Compound & Space group & Method & Result \\
\hline
tetragonal MgPbO2 (magnesium lead oxide) & #99 & rev-vdW-DF2 & unit cell volume 70.00 Å³; number of atoms in the cell 4 \\
AgGaTe2 & I-42d & r²SCAN & unit cell volume 488.2 Å³; number of atoms in the cell 16; volume per atom 30.51 Å³ \\
orthorhombic TlBa2LaCu2O7 & #25 & r²SCAN & unit cell volume 194.2 Å³; number of formula units Z 1; volume per atom 14.94 Å³ \\
rhombohedral Mn2GaB6 (manganese gallium boride) & #166 & PET-OMat-S (machine-learned potential) & unit cell volume (hexagonal axes) 227.1 Å³; number of formula units Z 3 \\